formula, space group, case, theory, remark, heat of formation [eV atom⁻¹], experiment
TaTiRu2, P4/mmm, -, RPA@r2SCAN, -, -0.6, -
ScAgZn2, Fm-3m, -, RPA@r2SCAN, doubtful: it includes the strain energy of another functional's geometry, -0.3, -
Cr2Ni, Fmmm, -, r2SCAN+rVV10, -, 0.2, -
ε-InSe, -, -, r2SCAN+SOC, doubtful: it includes the strain energy of another functional's geometry, -0.7, "InSe (phase not stated): formation enthalpy -118 kJ/mol, or -0.6115 eV/atom (powder, 298.15 K, uncertainty 13 kJ/mol, auxiliary data not documented, oxygen combustion calorimetry)"
WS1.25Se0.75, P6_3/mmc, randomly substituted solid solution, r2SCAN+rVV10, -, -0.8, -
Mn2ZrTe4, P2_1/m, -, r2SCAN+rVV10, -, -0.7, -
ordered RbNa0.5Li0.5Te, P-4m2, -, GGA-PBEsol, -, -1.0, -
Ti8Al, Cmcm, -, r2SCAN meta-GGA, -, -0.1, -
Cu5PdNi2, I4/mmm, -, rev-vdW-DF2, -, 0.0, -
CoCu, Pm-3m, -, optB86b-vdW, -, 0.3, -
CrTa4Se4, Pbam, -, r2SCAN+rVV10, -, -0.7, -
Ba9Bi2AsO3, P-3m1, -, SCAN+rVV10, doubtful: it includes the strain energy of another functional's geometry, -1.7, -